Calculated properties

| Crystal | Symmetry | Functional | Result |
|---|---|---|---|
| YPd3Al2 | P63/mmc | r²SCAN | mean Bader basin volume (Y) 14.9 Å³; mean Bader basin volume (Pd) 23.8 Å³; mean Bader basin volume (Al) 8.4 Å³ |
| Sc₃Co₂Ge₄ | C2/m, No. 12 | r²SCAN | mean Bader basin volume (Sc) 11.3 Å³; mean Bader basin volume (Co) 14.2 Å³; mean Bader basin volume (Ge) 21.5 Å³ |
| Rb₂Cd₃Cl₈ | C2/m, No. 12 | r2SCAN+rVV10 | mean Bader basin volume (Rb) 27.9 Å³; mean Bader basin volume (Cd) 16.0 Å³; mean Bader basin volume (Cl) 32.4 Å³ |
| NbPd₂ | I4/mmm, No. 139 | r²SCAN | mean Bader basin volume (Nb) 13.1 Å³; mean Bader basin volume (Pd) 17.3 Å³ |
| Na₂CaHgSb₂ | Pmc2₁, No. 26 | r2SCAN+rVV10 | mean Bader basin volume (Na) 10.6 Å³; mean Bader basin volume (Ca) 15.4 Å³; mean Bader basin volume (Hg) 30.4 Å³; mean Bader basin volume (Sb) 48.5 Å³ |
| Zn₂Ga₂Al₃ | C2/m, No. 12 | r²SCAN | mean Bader basin volume (Zn) 16.0 Å³; mean Bader basin volume (Ga) 18.2 Å³; mean Bader basin volume (Al) 14.3 Å³ |
| CaGeWO6 | P-31c | r²SCAN | mean Bader basin volume (Ca) 12.4 Å³; mean Bader basin volume (Ge) 6.0 Å³; mean Bader basin volume (W) 8.6 Å³; mean Bader basin volume (O) 14.0 Å³ |
| Ni₂Ir | Cm, No. 8 | r²SCAN | mean Bader basin volume (Ni) 10.4 Å³; mean Bader basin volume (Ir) 15.4 Å³ |
| CuIn₂Se₄ | I4̄, No. 82 | r2SCAN+rVV10 | mean Bader basin volume (Cu) 14.7 Å³; mean Bader basin volume (In) 20.7 Å³; mean Bader basin volume (Se) 31.0 Å³ |
| WNi₁₅Al₄ | P4/mmm, No. 123 | r²SCAN | mean Bader basin volume (W) 13.0 Å³; mean Bader basin volume (Ni) 12.5 Å³; mean Bader basin volume (Al) 5.1 Å³ |
| Ba₂PtAu₆Bi | C2/m, No. 12 | r²SCAN | mean Bader basin volume (Ba) 27.7 Å³; mean Bader basin volume (Pt) 24.3 Å³; mean Bader basin volume (Au) 25.4 Å³; mean Bader basin volume (Bi) 31.2 Å³ |
| Y₂Pd₄CuAs₃ | P4̄m2, No. 115 | r²SCAN | mean Bader basin volume (Y) 16.0 Å³; mean Bader basin volume (Pd) 19.0 Å³; mean Bader basin volume (Cu) 13.9 Å³; mean Bader basin volume (As) 19.5 Å³ |